{"compound": "K2BiAlTe4", "space_group": "I-42m, No. 121", "method": "r2SCAN shifted to the HSE06 gap + spin-orbit coupling", "calculated E_onset − Eg [eV]": 0.66, "photon energy at which the direct absorption coefficient reaches 10 μm⁻¹ [eV]": 1.51, "coefficient of direct absorption for 589 nm light [per μm]": 10, "ideal PCE at 0.5 μm absorber thickness (direct transitions only) [%]": 13.3}
{"compound": "Ba2Ag2ZnO2Se2", "space_group": "Cmce, No. 64", "method": "r2SCAN shifted to the HSE06 gap", "calculated E_onset − Eg [eV]": 0.05, "photon energy at which the direct absorption coefficient reaches 10 μm⁻¹ [eV]": 3.36, "coefficient of direct absorption for 589 nm light [per μm]": 1.3, "ideal PCE at 0.5 μm absorber thickness (direct transitions only) [%]": 19.8}
{"compound": "Cu2HgS", "space_group": "I-42d, No. 122", "method": "r2SCAN shifted to the HSE06 gap", "calculated E_onset − Eg [eV]": 0.01, "photon energy at which the direct absorption coefficient reaches 10 μm⁻¹ [eV]": 1.98, "coefficient of direct absorption for 589 nm light [per μm]": 14, "ideal PCE at 0.5 μm absorber thickness (direct transitions only) [%]": 32.7}
{"compound": "CsHgPdF5", "space_group": "Imma, No. 74", "method": "r2SCAN shifted to the HSE06 gap", "calculated E_onset − Eg [eV]": 1.09, "photon energy at which the direct absorption coefficient reaches 10 μm⁻¹ [eV]": 5.10, "coefficient of direct absorption for 589 nm light [per μm]": 0.00, "ideal PCE at 0.5 μm absorber thickness (direct transitions only) [%]": 1.6}
{"compound": "Rb2AuBr7", "space_group": "I4/mmm", "method": "r2SCAN+rVV10 shifted to the HSE06 gap", "calculated E_onset − Eg [eV]": 0.14, "photon energy at which the direct absorption coefficient reaches 10 μm⁻¹ [eV]": 2.03, "coefficient of direct absorption for 589 nm light [per μm]": 13, "ideal PCE at 0.5 μm absorber thickness (direct transitions only) [%]": 21.6}
{"compound": "Ca2NiIrO6", "space_group": "P21/c", "method": "r2SCAN+U shifted to the HSE06 gap", "calculated E_onset − Eg [eV]": 0.07, "photon energy at which the direct absorption coefficient reaches 10 μm⁻¹ [eV]": 2.14, "coefficient of direct absorption for 589 nm light [per μm]": 7.0, "ideal PCE at 0.5 μm absorber thickness (direct transitions only) [%]": 23.8}
{"compound": "LiTl3U3S8", "space_group": "R-3m, No. 166", "method": "r2SCAN+rVV10 shifted to the HSE06 gap", "calculated E_onset − Eg [eV]": 0.13, "photon energy at which the direct absorption coefficient reaches 10 μm⁻¹ [eV]": 2.35, "coefficient of direct absorption for 589 nm light [per μm]": 0.00, "ideal PCE at 0.5 μm absorber thickness (direct transitions only) [%]": 15.4}
{"compound": "TlPuBr6", "space_group": "R-3, No. 148", "method": "r2SCAN+rVV10 shifted to the HSE06 gap", "calculated E_onset − Eg [eV]": 0.05, "photon energy at which the direct absorption coefficient reaches 10 μm⁻¹ [eV]": 1.70, "coefficient of direct absorption for 589 nm light [per μm]": 12, "ideal PCE at 0.5 μm absorber thickness (direct transitions only) [%]": 31.0}
{"compound": "Na4Rh3IrS8", "space_group": "R-3m, No. 166", "method": "r2SCAN shifted to the HSE06 gap", "calculated E_onset − Eg [eV]": 0.06, "photon energy at which the direct absorption coefficient reaches 10 μm⁻¹ [eV]": 2.29, "coefficient of direct absorption for 589 nm light [per μm]": 2.5, "ideal PCE at 0.5 μm absorber thickness (direct transitions only) [%]": 22.4}
{"compound": "FrCeCuS3", "space_group": "Cmcm, No. 63", "method": "r2SCAN+rVV10 shifted to the HSE06 gap", "calculated E_onset − Eg [eV]": 0.18, "photon energy at which the direct absorption coefficient reaches 10 μm⁻¹ [eV]": 2.24, "coefficient of direct absorption for 589 nm light [per μm]": 4.8, "ideal PCE at 0.5 μm absorber thickness (direct transitions only) [%]": 20.9}
{"compound": "NaIrH2Cl8", "space_group": "C2/m", "method": "r2SCAN+rVV10 shifted to the HSE06 gap", "calculated E_onset − Eg [eV]": 0.09, "photon energy at which the direct absorption coefficient reaches 10 μm⁻¹ [eV]": 1.80, "coefficient of direct absorption for 589 nm light [per μm]": 17, "ideal PCE at 0.5 μm absorber thickness (direct transitions only) [%]": 27.9}
{"compound": "MgTiN2", "space_group": "Pnma, No. 62", "method": "r2SCAN shifted to the HSE06 gap", "calculated E_onset − Eg [eV]": 0.43, "photon energy at which the direct absorption coefficient reaches 10 μm⁻¹ [eV]": 2.82, "coefficient of direct absorption for 589 nm light [per μm]": 1.1, "ideal PCE at 0.5 μm absorber thickness (direct transitions only) [%]": 15.9}